Calculated properties

## CsMg4SbBi2 in P4/mmm
SevenNet-l3i5 (machine-learned potential) results
unit cell volume (Z = 1): 265.9 Å³

## Au2 Mg1 P1 in Cmcm
r2SCAN meta-GGA results
unit cell volume: 296.5 Å³
number of atoms in the cell: 16

## Ruddlesden-Popper strontium orthostannate in I4/mmm
DFT (PBEsol) results
unit cell volume (Z = 2): 206.8 Å³

## Ge2 Hf1 O8 Sn1 in Cmmm
DFT (PBEsol) results
unit cell volume: 261.4 Å³
number of atoms in the cell: 24

## K2ErBiTe4 in P2/m
r2SCAN+rVV10 results
unit cell volume (Z = 1): 283.0 Å³

## Pb3 S1 Te2 in I4/mmm
DFT (PBEsol) results
unit cell volume (Z = 2): 371.0 Å³

## Co2 Fe2 Ni3 in Cm
EAM (force field) results
unit cell volume: 156.3 Å³
number of atoms in the cell: 14

## CsO3 in P21/c
MACE-MPA-0 (machine-learned potential) results
unit cell volume (16 atoms): 372.0 Å³

## F1 Se2 Sr1 Y1 in P4/nmm
DFT (PBEsol) results
unit cell volume (Z = 2): 234.9 Å³
volume per atom: 23.49 Å³

## Ga2 In3 N5 in R3̄m
DFT (PBE) results
unit cell volume (hexagonal axes): 352.1 Å³
number of formula units Z: 3
volume per atom: 11.74 Å³

## La2PdPt4Sb3 in P-4m2
r2SCAN meta-GGA results
unit cell volume (10 atoms): 220.5 Å³
volume per atom: 22.05 Å³

## Ti in Fm-3m
LAK results
unit cell volume (4 atoms): 72.80 Å³